formula; space group; theory; Ba-projected mean phonon frequency [cm-1]; Al-projected mean phonon frequency [cm-1]; Ta-projected mean phonon frequency [cm-1]; O-projected mean phonon frequency [cm-1]
barium aluminum tantalate (Ba2AlTaO6); R-3m; r²SCAN; 108; 388; 185; 426